DFT results

## tetragonal Hf3ZrCu2 (P4mm)
r²SCAN results
stiffness matrix element C11: 207 GPa
stiffness matrix element C12: 72.3 GPa
stiffness matrix element C13: 96.0 GPa
stiffness matrix element C33: 171 GPa
stiffness matrix element C44: 68.8 GPa
stiffness matrix element C66: 47.2 GPa

## orthorhombic Ce2Rh3Si5 (Ibam)
r²SCAN results
stiffness matrix element C44: 94.1 GPa
stiffness matrix element C55: 61.6 GPa
stiffness matrix element C66: 92.2 GPa

## monoclinic Sr2Pt2Al (C2/c)
r²SCAN results
stiffness matrix element C11: 117 GPa
stiffness matrix element C12: 49.6 GPa
stiffness matrix element C13: 54.9 GPa
stiffness matrix element C22: 102 GPa
stiffness matrix element C23: 48.1 GPa
stiffness matrix element C33: 122 GPa

## orthorhombic Ca2Hg (Pnma)
r²SCAN results
stiffness matrix element C11: 36.1 GPa
stiffness matrix element C12: 26.5 GPa
stiffness matrix element C13: 20.2 GPa
stiffness matrix element C22: 40.8 GPa
stiffness matrix element C23: 28.5 GPa
stiffness matrix element C33: 54.2 GPa

## rhombohedral Sr4AuBi2 (R-3m)
r²SCAN+rVV10 results
stiffness matrix element C11: 54.8 GPa
stiffness matrix element C12: 21.2 GPa
stiffness matrix element C13: 21.4 GPa
stiffness matrix element C33: 55.7 GPa
stiffness matrix element C44: 18.3 GPa
stiffness matrix element C14: 3.4 GPa

## monoclinic BiAlO3 (P21/c)
r²SCAN results
stiffness matrix element C11: 190 GPa
stiffness matrix element C12: 50.0 GPa
stiffness matrix element C13: 44.5 GPa
stiffness matrix element C22: 189 GPa
stiffness matrix element C23: 18.5 GPa
stiffness matrix element C33: 52.4 GPa

## triclinic ZnFeP2O7 (P-1)
r²SCAN+U results
stiffness matrix element C11: 129 GPa
stiffness matrix element C12: 108 GPa
stiffness matrix element C13: 75.1 GPa
stiffness matrix element C22: 260 GPa
stiffness matrix element C23: 97.0 GPa
stiffness matrix element C33: 186 GPa

## Ni(SCN)2 (C2/m)
r²SCAN+rVV10 results
stiffness matrix element C44: 11.8 GPa
stiffness matrix element C55: 4.7 GPa
stiffness matrix element C66: 20.1 GPa
stiffness matrix element C15: 0.5 GPa
stiffness matrix element C25: 0.7 GPa
stiffness matrix element C35: 0.0 GPa

## orthorhombic BaCaSn3 (Cmce)
r²SCAN results
stiffness matrix element C11: 65.9 GPa
stiffness matrix element C12: 22.5 GPa
stiffness matrix element C13: 18.9 GPa
stiffness matrix element C22: 52.0 GPa
stiffness matrix element C23: 19.0 GPa
stiffness matrix element C33: 65.7 GPa

## monoclinic Sr2MgPt2Sn3 (Cm)
r²SCAN results
stiffness matrix element C11: 76.7 GPa
stiffness matrix element C12: 36.9 GPa
stiffness matrix element C13: 26.4 GPa
stiffness matrix element C22: 125 GPa
stiffness matrix element C23: 64.7 GPa
stiffness matrix element C33: 99.1 GPa

## triclinic C14H11CdClN4S (P-1)
r²SCAN+rVV10 results
stiffness matrix element C44: 6.7 GPa
stiffness matrix element C55: 7.8 GPa
stiffness matrix element C66: 5.1 GPa
stiffness matrix element C14: -2.4 GPa
stiffness matrix element C15: 3.6 GPa
stiffness matrix element C16: -2.3 GPa

## La6BiP2S3 (C2/m)
r²SCAN+rVV10 results
stiffness matrix element C46: -11.2 GPa

## monoclinic SrVF5 (P21/c)
r²SCAN+U results
stiffness matrix element C11: 132 GPa
stiffness matrix element C12: 42.7 GPa
stiffness matrix element C13: 35.0 GPa
stiffness matrix element C22: 110 GPa
stiffness matrix element C23: 29.7 GPa
stiffness matrix element C33: 127 GPa

## monoclinic Lu2GeO5 (P21/c)
r²SCAN results
stiffness matrix element C44: 73.9 GPa
stiffness matrix element C55: 28.7 GPa
stiffness matrix element C66: 78.8 GPa
stiffness matrix element C15: 19.1 GPa
stiffness matrix element C25: 1.4 GPa
stiffness matrix element C35: -7.4 GPa

## monoclinic C8H8Br2CoN2S2 (C2/c)
r²SCAN+rVV10 results
stiffness matrix element C44: 7.9 GPa
stiffness matrix element C55: 28.1 GPa
stiffness matrix element C66: 6.5 GPa
stiffness matrix element C15: 30.3 GPa
stiffness matrix element C25: 5.0 GPa
stiffness matrix element C35: 20.3 GPa

## Hg3CdS4 (I-42m)
r²SCAN+rVV10 results
stiffness matrix element C11: 71.6 GPa
stiffness matrix element C12: 57.3 GPa
stiffness matrix element C13: 57.3 GPa
stiffness matrix element C33: 71.6 GPa
stiffness matrix element C44: 21.2 GPa
stiffness matrix element C66: 21.4 GPa

## orthorhombic NiZn2In (Cmcm)
r²SCAN results
stiffness matrix element C11: 106 GPa
stiffness matrix element C12: 89.5 GPa
stiffness matrix element C13: 70.6 GPa
stiffness matrix element C22: 139 GPa
stiffness matrix element C23: 50.1 GPa
stiffness matrix element C33: 127 GPa

## tetragonal YZr4Rh5 (P4/mmm)
r²SCAN results
stiffness matrix element C11: 182 GPa
stiffness matrix element C12: 141 GPa
stiffness matrix element C13: 116 GPa
stiffness matrix element C33: 228 GPa
stiffness matrix element C44: 36.0 GPa
stiffness matrix element C66: 41.9 GPa

## monoclinic RbCu3S2 (C2/m)
r²SCAN results
stiffness matrix element C44: 21.1 GPa
stiffness matrix element C55: 21.0 GPa
stiffness matrix element C66: 15.3 GPa
stiffness matrix element C15: -6.0 GPa
stiffness matrix element C25: 4.8 GPa
stiffness matrix element C35: 5.2 GPa

## BaCaF4 (P4/mmm)
r²SCAN results
stiffness matrix element C11: 107 GPa
stiffness matrix element C12: 48.9 GPa
stiffness matrix element C13: 48.8 GPa
stiffness matrix element C33: 141 GPa
stiffness matrix element C44: 24.5 GPa
stiffness matrix element C66: 37.9 GPa

## triclinic TaAsO4 (P-1)
r²SCAN results
stiffness matrix element C45: -1.7 GPa
stiffness matrix element C46: 2.6 GPa
stiffness matrix element C56: 1.2 GPa

## Ba2Cu2VF12 (P-1)
r²SCAN+U results
stiffness matrix element C44: 30.6 GPa
stiffness matrix element C55: 32.8 GPa
stiffness matrix element C66: 23.6 GPa
stiffness matrix element C14: -0.7 GPa
stiffness matrix element C15: 11.6 GPa
stiffness matrix element C16: -4.0 GPa

## trigonal YScCF2 (P3m1)
r²SCAN results
stiffness matrix element C11: 238 GPa
stiffness matrix element C12: 91.3 GPa
stiffness matrix element C13: 91.7 GPa
stiffness matrix element C33: 143 GPa
stiffness matrix element C44: 97.4 GPa
stiffness matrix element C14: -15.5 GPa

## orthorhombic SrMg2In6 (Immm)
r²SCAN results
stiffness matrix element C44: 10.8 GPa
stiffness matrix element C55: 13.5 GPa
stiffness matrix element C66: 20.8 GPa

## monoclinic Sc4SbAsSe2 (P2/m)
r²SCAN results
stiffness matrix element C46: 18.1 GPa

## trigonal AlGeP (P3m1)
r²SCAN results
stiffness matrix element C11: 163 GPa
stiffness matrix element C12: 48.5 GPa
stiffness matrix element C13: 37.7 GPa
stiffness matrix element C33: 174 GPa
stiffness matrix element C44: 45.7 GPa
stiffness matrix element C14: -13.5 GPa

## monoclinic CaV2O4 (P21/c)
r²SCAN+U results
stiffness matrix element C11: 316 GPa
stiffness matrix element C12: 123 GPa
stiffness matrix element C13: 98.7 GPa
stiffness matrix element C22: 344 GPa
stiffness matrix element C23: 118 GPa
stiffness matrix element C33: 317 GPa

## CaRuAl4 (Pmma)
r²SCAN results
stiffness matrix element C11: 129 GPa
stiffness matrix element C12: 70.3 GPa
stiffness matrix element C13: 46.1 GPa
stiffness matrix element C22: 140 GPa
stiffness matrix element C23: 45.1 GPa
stiffness matrix element C33: 126 GPa

## monoclinic Sr2SnGeSe4 (P2/m)
r²SCAN+rVV10 results
stiffness matrix element C11: 89.0 GPa
stiffness matrix element C12: 25.5 GPa
stiffness matrix element C13: 39.9 GPa
stiffness matrix element C22: 88.3 GPa
stiffness matrix element C23: 39.8 GPa
stiffness matrix element C33: 82.0 GPa

## monoclinic Fe3Ni8 (C2/m)
r²SCAN results
stiffness matrix element C44: 138 GPa
stiffness matrix element C55: 85.8 GPa
stiffness matrix element C66: 139 GPa
stiffness matrix element C15: -34.0 GPa
stiffness matrix element C25: 0.9 GPa
stiffness matrix element C35: 37.3 GPa

## monoclinic Pt2O2F3 (C2/c)
r²SCAN results
stiffness matrix element C11: 207 GPa
stiffness matrix element C12: 109 GPa
stiffness matrix element C13: 101 GPa
stiffness matrix element C22: 139 GPa
stiffness matrix element C23: 96.4 GPa
stiffness matrix element C33: 154 GPa

## orthorhombic Zr2NiAu (Amm2)
r²SCAN results
stiffness matrix element C11: 210 GPa
stiffness matrix element C12: 135 GPa
stiffness matrix element C13: 118 GPa
stiffness matrix element C22: 181 GPa
stiffness matrix element C23: 99.0 GPa
stiffness matrix element C33: 234 GPa